At the DFT-LDA level, Mo$_{2}$PtNi (space group Cmmm) shows a calculated bandgap energy of 0.00 eV.